Formula, Space group, Functional, Cell volume V [Å³], Number of atoms in the cell
AuCu3-type PuPt3, -, PBE, 72.00, 4
BaSrZr2O6, Pmm2, PBEsol, 143.8, 10